Calculated properties

* V4AlSn [P4/mmm]: r²SCAN vanadium 3d density of states at the Fermi energy per eV per vanadium atom 1.25, aluminum 3p density of states at the Fermi energy per eV per aluminum atom 0.10, tin 5s density of states at the Fermi energy per eV per tin atom 0.055, tin 5p density of states at the Fermi energy per eV per tin atom 0.085